Q: What does MS1 give for Ge1 Mo1 O4 (#109)?
A: The total spin moment is 2.00 μB/formula unit.

Task: estimate the PBE+rVV10L result for B2 CoFe (#221).
Answer: total spin moment 4.54 μB/formula unit

Task: estimate the PBEsol result for Fe1 O3 Sc1 (#161) (remark: doubtful; other calculations of this phase find no net moment).
Answer: total spin moment 1.0 μB/formula unit

Task: estimate the r2SCAN+rVV10 result for Ag1 As1 Cu1 P3 (#14).
Answer: total spin moment 0.00 μB/formula unit

Q: What does r2SCAN+rVV10 give for Ba11SnSiAs8 (Iba2)?
A: The total spin moment is 0.00 μB/formula unit.

Q: What does r2SCAN+rVV10 give for HfGa23Al8Sb32 (Imm2) (remark: the magnetic order is undecided)?
A: The total spin moment is 0.00 μB/formula unit.

Task: estimate the r2SCAN+rVV10 result for Br2 Pd2 S1 (#141).
Answer: total spin moment 0.00 μB/formula unit

Task: estimate the r2SCAN result for SiS2 (I41/acd).
Answer: total spin moment 0.00 μB/formula unit

Task: estimate the r2SCAN+U result for Cr1 O6 Pt1 Sb1 (#102).
Answer: total spin moment 0.00 μB/formula unit

Q: What does HSEsol give for O11 S4 (#1)?
A: The total spin moment is 0.00 μB/formula unit.

Task: estimate the HSEsol result for TiIrP (F-43m).
Answer: total spin moment 0.00 μB/formula unit

Task: estimate the PBE result for Co5 N2 Pd3 (#139) (remark: another spin order may be lower).
Answer: total spin moment 9.22 μB/formula unit

Task: estimate the r2SCAN result for Ir1 Y1 Zn1 (#189).
Answer: total spin moment 0.00 μB/formula unit

Task: estimate the rev-vdW-DF2 result for Hg1 Se1 (#164).
Answer: total spin moment 0.00 μB/formula unit

Q: What does r2SCAN+U give for Mo2 O6 W1 (#60)?
A: The total spin moment is 0.00 μB/formula unit.

Q: What does r2SCAN+rVV10 give for Ag1 Cl6 Cs2 Yb1 (#225)?
A: The total spin moment is 0.00 μB/formula unit.

Q: What does r2SCAN give for B2 P2 Si1 (#82)?
A: The total spin moment is 0.00 μB/formula unit.

Q: What does r2SCAN give for Ba2MgTeO6 (Fm-3m)?
A: The total spin moment is 0.00 μB/formula unit.

Q: What does r2SCAN+rVV10 give for Bi2TeS5 (P21/m)?
A: The total spin moment is 0.00 μB/formula unit.

Task: estimate the r2SCAN result for Ge1 Mg63 N48 Zn8 (#8).
Answer: total spin moment 0.00 μB/formula unit

Task: estimate the r2SCAN+rVV10 result for Fe1 S5 Y2 (#139).
Answer: total spin moment 0.00 μB/formula unit

Task: estimate the rev-vdW-DF2 result for B1 Te1 (#166).
Answer: total spin moment 0.00 μB/formula unit

Task: estimate the PBEsol result for NaMnP (P4/nmm) (remark: other calculations of this phase find no net moment).
Answer: total spin moment 1.26 μB/formula unit

Task: estimate the r2SCAN result for La1 Rh2 Ti2 (#129).
Answer: total spin moment 0.00 μB/formula unit

Q: What does r2SCAN give for Ca2 Nb1 O6 Sc1 (#14)?
A: The total spin moment is 0.00 μB/formula unit.

Task: estimate the r2SCAN result for As1 O5 V1 (#9).
Answer: total spin moment 0.00 μB/formula unit

Q: What does r2SCAN+rVV10 give for Bi10 Pb13 Te15 (#8)?
A: The total spin moment is 1.93 μB/formula unit.

Q: What does WC give for Co1 Fe3 Nb2 (#166)?
A: The total spin moment is 2.46 μB/formula unit.

Task: estimate the r2SCAN result for Mn3 Ti3 V2 (#71).
Answer: total spin moment 0.00 μB/formula unit

Q: What does r2SCAN give for Hf3 O1 (#65)?
A: The total spin moment is 0.00 μB/formula unit.

Q: What does r2SCAN give for ZnSn3O7 (Cc)?
A: The total spin moment is 0.00 μB/formula unit.

Q: What does PBE give for B2 CoTi?
A: The total spin moment is 0.87 μB/formula unit.